Within PBEsol, RbEuSe2 [#166] (remark: another spin order may be lower) is found to have a total moment μ_tot of 6.0 μB per formula unit.
Within r2SCAN, V3N [#4] is found to have a magnetic moment of 0.00 μB per formula unit.
KV(CO3)2 [#2] was studied in r2SCAN+U, where its magnetic moment equals 0.00 μB per formula unit.
Within r2SCAN+U, YMnGeO5 [#2] is found to have a magnetic moment of 0.00 μB per formula unit.
NdRuAsO [#129] was studied in PBEsol (remark: other calculations of this phase find no net moment), where its total magnetic moment equals 3.03 μB/formula unit.
Within PBEsol, FeNi2 [#65] is found to have a total magnetic moment per formula unit of 4.06 μB.
Within HSEsol, CdSnGeAsP [#1] is found to have a total magnetic moment per formula unit of 0.00 μB.
Within r2SCAN, Ac3GaO6 [#36] is found to have a net magnetisation per formula unit of 0.00 μB.
Ca4Cd3Pb [#139] was studied in r2SCAN+rVV10, where its net moment per formula unit equals 0.00 μB.
cubic BaFeO3 was studied in sX-LDA, where its magnetic moment equals 4.0 μB per formula unit.
TmFe4Si2 [#58] was studied in r2SCAN (remark: 4f moments left out; the magnetic order is undecided), where its magnetic moment per formula unit equals 9.02 μB.
Sr5LaAlHf3Ge2O18 [Cm] was studied in r2SCAN, where its magnetic moment equals 0.00 μB per formula unit.